DFT-r2SCAN predicts that CuGaAlO₄ (P4₁22) has a heat capacity Cv at 50 K of 10.5 J/(mol K), a heat capacity Cv at 100 K of 41.3 J/(mol K), a heat capacity Cv at 200 K of 95.2 J/(mol K), a heat capacity Cv at 298 K of 126.0 J/(mol K), a heat capacity Cv at 600 K of 159.6 J/(mol K) and a heat capacity Cv at 1000 K of 168.7 J/(mol K).

DFT-r2SCAN gives HfZrRh₂Sb₂ (R3m) a heat capacity Cv at 50 K of 40.2 J/(mol K), a heat capacity Cv at 100 K of 97.8 J/(mol K), a heat capacity Cv at 200 K of 133.2 J/(mol K), a heat capacity Cv at 298 K of 142.2 J/(mol K), a heat capacity Cv at 600 K of 147.6 J/(mol K) and a heat capacity Cv at 1000 K of 148.8 J/(mol K).

Measurements on CaSe (Fm-3m) find a heat capacity of 11.5 cal/(mol K) (298.15 K). r²SCAN+rVV10 predicts that rock-salt calcium selenide (CaSe) has a heat capacity Cv at 50 K of 14.4 J/(mol K), a heat capacity Cv at 100 K of 33.4 J/(mol K), a heat capacity Cv at 200 K of 44.6 J/(mol K), a heat capacity Cv at 298 K of 47.4 J/(mol K), a heat capacity Cv at 600 K of 49.2 J/(mol K) and a heat capacity Cv at 1000 K of 49.6 J/(mol K).

DFT-r2SCAN gives Ca₄(CN₂)N₂ (Pnma) a heat capacity Cv at 50 K of 25.2 J/(mol K), a heat capacity Cv at 100 K of 81.0 J/(mol K), a heat capacity Cv at 200 K of 146.7 J/(mol K), a heat capacity Cv at 298 K of 174.6 J/(mol K), a heat capacity Cv at 600 K of 203.4 J/(mol K) and a heat capacity Cv at 1000 K of 215.1 J/(mol K).